r2SCAN meta-GGA predicts that LaVO4 [P4/nbm] has an O rms vibrational amplitude per axis at 0 K of 5.9 pm, an O rms vibrational amplitude per axis at 300 K of 9.0 pm, a V rms vibrational amplitude per axis at 0 K of 3.9 pm, a V rms vibrational amplitude per axis at 300 K of 7.1 pm, a La rms vibrational amplitude per axis at 0 K of 3.3 pm and a La rms vibrational amplitude per axis at 300 K of 7.0 pm.
r2SCAN meta-GGA predicts that NaYP2S6 [P-1] has an Y rms vibrational amplitude per axis at 0 K of 4.4 pm and an Y rms vibrational amplitude per axis at 300 K of 10.9 pm.